DFT results

Compound; Symmetry; System; Method; Remark; Result; lab value
La4Zn2O; I4/mmm; (001) surface; RPBE; -; RPBE ΔE_ads(*N) -0.80 eV; -
RbSc5S8; #12; -; HSE06; -; calculated bandgap 2.53 eV; -
Ca5Sn3O; #140; -; r²SCAN; -; "C11 77.5 GPa; C12 18.5 GPa; C13 22.5 GPa; C33 55.3 GPa; C44 26.2 GPa"; -
Cs3TeF; #221; -; PBEsol; -; calculated bandgap 2.22 eV; -
SrCa2LaSe4; P2/m; -; r2SCAN+rVV10; -; "CIELAB lightness L* 39; CIELAB a* -3; CIELAB b* -11; C* value in CIELAB color space 11"; -
ZnCoMnF6; #163; -; r2SCAN+U; -; "energy above hull (E_hull) 15 meV/atom; density 4.51 g/cc"; -
Ag3Au3O4; #166; +3.6% uniaxial strain along [0001], other dimensions held; PBEsol; -; "mean density of states in a window of roughly ±0.2 eV centred on EF 0.714 states/eV per atom; E_strained − E_unstrained 4.127 meV/atom; tension-positive uniaxial stress 2.449 GPa"; -
P-3m1 La2O3 (0001) deposited on C2/c Bi2Se3O10 (110); -; -; r2SCAN+rVV10 with HSE06 band edges; -; valence band discontinuity ΔEv (positive if higher in La2O3) 1.25 eV; -
Ca2PbCuF8; #2; -; r2SCAN+U; -; "mean Ca Bader volume 11.8 Å^3; mean Pb Bader volume 19.9 Å^3; mean Cu Bader volume 10.6 Å^3; mean F Bader volume 14.4 Å^3"; -
MgZnSSe; #8; -; r2SCAN0; -; "calculated largest energy gap near the Fermi level 4.237 eV; calculated E_LUMO − E_HOMO 4.237 eV"; -
Y4HfP5; #139; -; r²SCAN; -; "real part ε1 of the complex permittivity for 633 nm light 9.0; dielectric loss factor ε″ at 633 nm wavelength 9.9"; -
Sr3CaSi4O12; C2; -; r²SCAN; -; "G 36 GPa; Young's modulus E 96 GPa"; -
FeIr4ZnGa2; P4/mmm; -; r²SCAN; -; DOS at EF with SOC 0.18 per eV per atom; -
LiBaSb; #194; -; HSE06+SOC; -; "relaxation-time-normalized electrical conductivity of the undoped crystal at 600 K 0.00025 ×10¹⁸ per Ω m s; relaxation-time-normalized electrical conductivity of the undoped crystal at 900 K 0.014 ×10¹⁸ per Ω m s"; -
O-Al-Hf glass (25 at.% Al and 12.5 at.% Hf, balance O); -; titanium replacing aluminum, mean over sites; HSE06; "this method missed its lab check; a learned potential made the glass"; "vertical transition level (+1 → 0) relative to the valence band maximum 5.09 eV; vertical transition level (+1 → 0), depth below the conduction band minimum 0.64 eV; vertical transition level (0 → +1) relative to the valence band maximum 2.17 eV; vertical transition level (0 → +1), depth below the conduction band minimum 3.56 eV; vertical transition level (-1 → 0) relative to the valence band maximum 3.81 eV; vertical transition level (-1 → 0), depth below the conduction band minimum 1.92 eV"; -
Cu3N; Pm-3m; -; HSE06+SOC; -; "number density of carriers of each sign without doping at 600 K 2.6e+16 cm⁻³; number density of carriers of each sign without doping at 900 K 7.1e+17 cm⁻³"; -
Ba3Ag4Au2; C2/m; -; r²SCAN; -; "Ba 5d PDOS at EF (states/eV/Ba atom) 0.45; Ag 4d PDOS at EF (states/eV/Ag atom) 0.021; Au 5d PDOS at EF (states/eV/Au atom) 0.032"; -
ZnSnSb2 (zinc tin antimonide); #122; +1.5% biaxial strain in the (110) plane; HISS; -; "calculated smallest valence-to-conduction band gap at the same k-point 0.646 eV; E_strained − E_unstrained 4.753 meV/atom; average of the two in-plane principal stresses (tension taken as positive) 1.616 GPa"; unstrained ZnSnSb2 (chalcopyrite, I-42d): band gap 0.4 eV (298 K)
C12H32Br2NiO4S6; #2; -; r2SCAN+rVV10; -; "energy above hull (E_hull) 55 meV/atom; cohesion energy 3.95 eV atom⁻¹; density 1.96 g/cc"; -
LaNiP; #194; -; r²SCAN; -; "real part ε1 of the complex permittivity for 633 nm light 6.6; dielectric loss factor ε″ at 633 nm wavelength 15"; -
CsZnPS4; #11; -; HSE06; -; "calculated Eg^dir 3.53 eV; calculated SOC-corrected band gap 3.40 eV"; -
Ca2AuO2Cl; R-3m; -; r²SCAN; -; "Au 5d electron count per atom (filled states) 9.4; VBM-referenced center of mass of the occupied Au 5d partial DOS -2.09 eV; O 2p electron count per atom (filled states) 5.3; VBM-referenced center of mass of the occupied O 2p partial DOS -2.19 eV; Cl 3p electron count per atom (filled states) 5.8; VBM-referenced center of mass of the occupied Cl 3p partial DOS -3.37 eV"; -
MgS0.75Se0.125Te0.125/AlxGa1−xAs (x = 0.3125) heterojunction on a (110) Ge substrate; -; -; HSE06+SOC; this method failed a lab check: barrier for electrons; conduction band discontinuity ΔEc (positive if higher in Al0.3125Ga0.6875As) -0.141 eV; -
Zr4GaSnN2; #187; -; r²SCAN; -; "Sn 5s electron count per atom (filled states) 1.4; occupied Sn 5s band centre relative to EF -7.99 eV; Sn 5p electron count per atom (filled states) 2.7; occupied Sn 5p band centre relative to EF -3.50 eV; N 2p electron count per atom (filled states) 4.0; occupied N 2p band centre relative to EF -5.45 eV"; -